Calculated properties

Al1 Mn2 P2 (Cmmm) | DFT (r2SCAN) (remark: another spin order may be lower) | net magnetic moment: 5.20 μB per formula unit